Simulation summary

[r²SCAN+rVV10 shifted to the HSE06 gap] CsTcH2Br8 in P-1: theoretical excess of the optical onset over the energy gap = 0.02 eV, direct absorption coefficient at 589 nm = 8.8 per μm, theoretical maximum power conversion efficiency of a 0.5 μm thick solar cell from direct absorption = 29.1 %
[r2SCAN] SrAu3Ge2 in C2/m: Fermi-level density of states g(EF) in the presence of SOC = 0.37 per eV per atom
[r²SCAN+U+rVV10] Co2MnO6 in Cmce: average net Bader charge per Co atom = 1.68 e, average net Bader charge per Mn atom = 2.00 e, average net Bader charge per O atom = -0.89 e
[r²SCAN+U] KCu4(AsO4)3 in C2/c: closest As–O contact distance = 1.68 angstrom, closest Cu–O contact distance = 1.92 angstrom, closest K–O contact distance = 2.65 angstrom
[r2SCAN] La2Rh3CuAs4 in P-4m2: electron occupation of the 3d subshell per copper atom = 9.7, centroid of the occupied Cu 3d PDOS (EF = 0) = -3.22 eV, electron occupation of the 4s subshell per arsenic atom = 1.5, centroid of the occupied As 4s PDOS (EF = 0) = -11.75 eV, electron occupation of the 4p subshell per arsenic atom = 3.5, centroid of the occupied As 4p PDOS (EF = 0) = -4.03 eV
[RPA@r²SCAN] MoPt in P4/mmm: formation energy per atom = -0.32 eV atom⁻¹
[r2SCAN] WFe4Ru in F-43m: Fermi-level density of states g(EF) in the presence of SOC = 1.02 per eV per atom, atomization energy per atom with SOC = 5.22 eV atom⁻¹
[HSE06] cubic InP(100) deposited on chalcopyrite CuAlTe2(001), coincidence cell 2 (remark: not checked against measurements): Ev(film) - Ev(substrate) = -0.84 eV, Ec(film) - Ec(substrate) = -1.56 eV
[r2SCAN] La2ZrO5 in Pnma: B0 = 144 GPa
[WC] Hg5ZnSe5Te in P3 (remark: doubtful: it includes the strain energy of another functional's geometry): formation energy per atom = -0.24 eV atom⁻¹
[r2SCAN] Si7C in Pm, +1% biaxial strain in the (100) plane: DOS near EF (about ±0.2 eV) = 0.050 states/eV per atom, E_strain = 2.793 meV per atom, average in-plane normal stress (+ tensile, − compressive) = 2.558 GPa
[r2SCAN] antiperovskite Y3TlC: formation energy per atom = -0.64 eV atom⁻¹
[LDA] SrInAlTe4 in P4/nbm (remark: doubtful: it includes the strain energy of another functional's geometry): formation energy per atom = -0.75 eV atom⁻¹
[MACE-MPA-0 (machine-learned potential)] BaPbHfNbO6 in P4/nmm: atomic volume = 14.4 A^3/atom
[r²SCAN+rVV10] RbCmS4 in P4/nbm: atomic volume = 24.6 A^3/atom
[PET-OMat-S (machine-learned potential)] Cs2NaLiMn2Te4 in C222 (remark: not the ground state): formation energy per atom = -0.75 eV atom⁻¹
[r2SCAN] Zn2Ga2O5 in R3m: average net Bader charge per Zn atom = 1.30 e, average net Bader charge per Ga atom = 1.97 e, average net Bader charge per O atom = -1.31 e
[r2SCAN] CaGeF6 in Fm-3m: atomic volume = 16.5 A^3/atom
[r²SCAN with HSE06 band edges] diopside (CaMgSi2O6) in C2/c, interstitial H: transition level (1+/1-) above Ev = 4.73 eV, transition level (1+/1-) below Ec = 2.28 eV
[r²SCAN+rVV10 with HSE06 band edges] tetragonal NaMgAs(001) deposited on orthorhombic As2O5(100): Ev(film) - Ev(substrate) = 3.74 eV, Ec(film) - Ec(substrate) = 1.71 eV
[r2SCAN] Sc6Ge2P3Se in C2/m: Re εr at 633 nm wavelength = 4.8, imaginary part of the dielectric constant at a wavelength of 633 nm = 13
[r²SCAN+D3(BJ)] (010)-oriented LaYO4 surface in Cm, 5.9 Å film: E_vac − E_CBM = 0.96 eV
[r²SCAN+rVV10] C21H14F2OS in P21: average atomic basin volume of carbon from Bader analysis = 10.5 Å^3, average atomic basin volume of hydrogen from Bader analysis = 6.2 Å^3, average atomic basin volume of oxygen from Bader analysis = 14.6 Å^3, average atomic basin volume of sulfur from Bader analysis = 26.7 Å^3, average atomic basin volume of fluorine from Bader analysis = 16.6 Å^3
[r2SCAN] YPTe in Pnma: opaque-surface solar absorptance α_sol = 60 %, luminous transmittance of a 10 nm thick film = 29 %, bandwidth of hyperbolic dispersion = 0.00 eV, mean interband ε″ (800–2500 nm) = 6.2